Calculated properties

At the N12 level, tetragonal Sc2ZnGeN4 in I-42m shows a K_0 of 156 GPa.
According to r²SCAN, trigonal ZnMgSrF6 in P-31c (remark: without LO-TO splitting) has a highest Γ-point phonon frequency of 524 cm-1.